Fe7Si2 (P-3m1), u: 6.2, double counting: fixed, bands: pbesol, kelvin: 600 by PBEsol+DMFT at 600 K with U = 6.2 eV and a fixed double counting => magnetic ions' share of the states at the poorer edge of the gap by DMFT, taken as 0 if there is no gap or a wide band sets it 0.00 %
Y4Hf3O12 (P-1), Mg on Y's site, site 2i at 0.11 0.13 0.4 by r²SCAN with HSE06 band edges => emission width at 300 K (electron capture at charge 0) 0.72 eV
CrMn4Ru (C2) by r²SCAN => mean Bader basin volume (Cr) 12.7 Å³, mean Bader basin volume (Mn) 12.8 Å³, mean Bader basin volume (Ru) 19.8 Å³
Ni3Mn3Te2O16 (Cm) by r²SCAN+U => gap slope with pressure 3.5 meV/GPa, calculated gap slope with log volume -0.45 eV, calculated least direct gap slope with log volume -2.45 eV, log moment slope with log volume 0.61, hydrostatic bulk modulus 128 GPa